Simulation summary

Within HSE, rhombohedral MnK₂GeF₆ (No. 148) is found to have a calculated bandgap of 4.65 eV. rhombohedral Pt₄Fe (No. 166) was studied in r²SCAN, where its L* value equals 87, its CIE 1976 a* coordinate equals 1, its CIE 1976 b* coordinate equals 5 and its metric chroma C*_ab equals 5. trigonal AlGeSe₃ (No. 162) was studied in r2SCAN+rVV10 shifted to the HSE06 gap, where its zero-frequency electronic refractive index equals 2.81, its high-frequency dielectric constant ε_∞ equals 7.92, its refractive index at a wavelength of 589 nm equals 3.11, its birefringence in the long-wavelength limit equals 0.488, its Δn at 589 nm equals 0.622 and its direct absorption edge (α = 1 μm⁻¹) equals 2.54 eV. CsInBr2 (R-3m) (+0.75% biaxial strain in the (0001) plane) was studied in CHGNet 0.3.0 (machine-learned potential), where its volume equals 43.7 Å^3/atom.